DFT results

crystal & symmetry & functional & calculated band gap [eV] \\
\hline
rhombohedral PdNb3S6 & R-3 & HSE06 & 0.00 \\